{"formula": "triclinic C₂₂H₁₈CoN₂O₁₀", "sg": "P1̄, No. 2", "xc": "r²SCAN+rVV10 shifted to the HSE06 gap", "long-wavelength index of refraction": 1.83, "electronic part of the relative permittivity (εel)": 3.36, "n at 589 nm": 1.90, "birefringence Δn at long wavelengths": 0.471, "birefringence Δn at 589 nm": 0.580, "constringence": 13}
{"formula": "triclinic CrB₆H₁₆", "sg": "P1̄, No. 2", "xc": "r²SCAN+rVV10 shifted to the HSE06 gap", "long-wavelength index of refraction": 1.70, "electronic part of the relative permittivity (εel)": 2.90, "n at 589 nm": 1.73, "birefringence Δn at long wavelengths": 0.074, "birefringence Δn at 589 nm": 0.081, "constringence": 33}
{"formula": "KCd4V3O12", "sg": "Cc", "xc": "r²SCAN shifted to the HSE06 gap", "long-wavelength index of refraction": 2.02, "electronic part of the relative permittivity (εel)": 4.07, "n at 589 nm": 2.08, "birefringence Δn at long wavelengths": 0.069, "birefringence Δn at 589 nm": 0.078, "constringence": 24}
{"formula": "AgReO4", "sg": "I41/a", "xc": "r²SCAN shifted to the HSE06 gap", "long-wavelength index of refraction": 2.18, "electronic part of the relative permittivity (εel)": 4.73, "n at 589 nm": 2.26, "birefringence Δn at long wavelengths": 0.034, "birefringence Δn at 589 nm": 0.045, "constringence": 19}
{"formula": "triclinic C₁₂H₁₂CuN₂O₇S", "sg": "P1̄, No. 2", "xc": "r²SCAN+rVV10 shifted to the HSE06 gap", "long-wavelength index of refraction": 1.75, "electronic part of the relative permittivity (εel)": 3.06, "n at 589 nm": 1.79, "birefringence Δn at long wavelengths": 0.161, "birefringence Δn at 589 nm": 0.185, "constringence": 26}
{"formula": "monoclinic PuInBr₄", "sg": "C2/c, No. 15", "xc": "r²SCAN+rVV10 shifted to the HSE06 gap", "long-wavelength index of refraction": 1.97, "electronic part of the relative permittivity (εel)": 3.88, "n at 589 nm": 2.04, "birefringence Δn at long wavelengths": 0.045, "birefringence Δn at 589 nm": 0.054, "optical absorption edge at 1 μm⁻¹ (direct transitions only) [eV]": 2.72}
{"formula": "skutterudite Co₂Ge₃S₃", "xc": "r²SCAN shifted to the HSE06 gap", "long-wavelength index of refraction": 3.74, "electronic part of the relative permittivity (εel)": 14.0, "n at 589 nm": 4.67, "birefringence Δn at long wavelengths": 0.017, "birefringence Δn at 589 nm": 0.074, "optical absorption edge at 1 μm⁻¹ (direct transitions only) [eV]": 1.46}
{"formula": "BaAuH2", "sg": "P21/c", "xc": "r²SCAN shifted to the HSE06 gap", "long-wavelength index of refraction": 2.56, "electronic part of the relative permittivity (εel)": 6.57, "n at 589 nm": 2.94, "birefringence Δn at long wavelengths": 0.152, "birefringence Δn at 589 nm": 0.339, "optical absorption edge at 1 μm⁻¹ (direct transitions only) [eV]": 2.27}